DFT results

| Crystal | Space group | System | Method | Remark | Highest zone-center phonon [cm⁻¹] |
|---|---|---|---|---|---|
| Fr2AgF6 | #139 | - | DFT (r2SCAN) | has imaginary modes; without LO-TO splitting | 611 |
| Cd2Hg2ZnSe5 | Cm | -0.75% biaxial strain in the (001) plane | PET-OMAD-S (machine-learned potential) | without LO-TO splitting | 210 |
| YAgOSe | #129 | - | MACE-MPA-0 (machine-learned potential) | without LO-TO splitting | 433 |
| Na2TiCl4 | #55 | - | r2SCAN+U | without LO-TO splitting | 289 |